Q: What does rVV10 give for IrOI2 (Immm)?
A: The calculated band gap is 0.00 eV.

Task: estimate the rVV10 result for the neutral Se vacancy (site 1 of 5) in In2Ga2Se5Te (No. 1) (30-atom supercell, referenced to the pure elements).
Answer: formation energy 0.64 eV

Q: What does r2SCAN give for LiSiBO4 (I-4)?
A: The mean phonon frequency (Li) is 365 cm-1, the mean phonon frequency (Si) is 602 cm-1, the mean phonon frequency (B) is 851 cm-1 and the mean phonon frequency (O) is 570 cm-1.

Task: estimate the r²SCAN+rVV10 result for amorphous Zn65Al14Si13Sn8 oxide (remark: a learned potential made the glass).
Answer: density 4.89 g/cm³

Q: What does HSE06 give for GeSb4Se7 (No. 164)?
A: The calculated smallest direct gap is 0.374 eV.

Q: What does r2SCAN give for the (112) surface of Cd2Te3O8 (C2/c)?
A: The surface energy is 0.41 J/m².

Task: estimate the r²SCAN+rVV10 result for Cs4Ag2SbP (Amm2).
Answer: energy above hull 11 meV/atom, cohesive energy 2.44 eV/atom, density 4.99 g/cm³ and formation energy with spin-orbit coupling -0.471 eV/atom

Q: What does r2SCAN give for Sr2Mg4Ag3Zn (No. 115)?
A: The interband ε2 (0.5 eV) is 99, the interband ε2 (0.75 eV) is 58, the interband ε2 (1 eV) is 42, the interband ε2 (1.25 eV) is 21, the interband ε2 (1.5 eV) is 14 and the interband ε2 (2 eV) is 6.2.

Q: What does PBEsol give for In4SnC2Te (No. 187)?
A: The volume is 19.6 Å³ per atom.

Q: What does r²SCAN+rVV10 give for the BaAg2SnSe4(001) surface (No. 23) (top layer AgSe2, then BaSn)?
A: The outer atoms move out from slab middle (Se) is 0.04 Å and the outer atoms move out from slab middle (Ag) is -0.23 Å.

Q: What does r2SCAN give for Na3CrH6 (R-3)?
A: The volume is 11.2 Å³ per atom.

Task: estimate the r²SCAN+rVV10 result for Pnma LaCrO3(100) grown on F-43m CdTe(110).
Answer: work of separation 0.73 J/m², shortest distance across 2.21 Å and interface dipole -0.54 eV

Task: estimate the r²SCAN with HSE06 band edges result for C on O's site in CsTa3O6(SeO3)2 (P-3m1) (site 6i at 0.49 0.51 0.82) (remark: further charges may be stable).
Answer: zero phonon line (hole capture at charge +2) 2.08 eV and classical barrier to nonradiative capture (hole capture at charge +2) 0.12 eV

Task: estimate the r2SCAN result for ordered Mg0.5Hg0.5S (No. 115).
Answer: lowest optical phonon at the zone centre (negative if imaginary) 51.74 cm⁻¹, mean lattice thermal conductivity at 300 K 2.796 W/(m K), lattice thermal conductivity across the c axis at 300 K 3.436 W/(m K), lattice thermal conductivity along the c axis at 300 K 1.515 W/(m K) and mean lattice thermal conductivity at 300 K with a single isotope of each element 2.837 W/(m K)

Task: estimate the r²SCAN with HSE06 band edges result for a Se self-interstitial in YAgSe2 (No. 19) (at the chemical potential limit most favorable to the defect) (remark: further charges may be stable).
Answer: formation energy with Fermi level in mid gap 0.85 eV

Task: estimate the r2SCAN result for Zr2BiAs (No. 194) (remark: metallic, and in good metals electrons carry most of the heat).
Answer: bulk over shear modulus 1.79, longitudinal sound speed 4.72 km/s, transverse sound speed 2.67 km/s, mean sound speed 2.97 km/s, Debye temperature 310 K and minimum lattice thermal conductivity 0.69 W/(m K)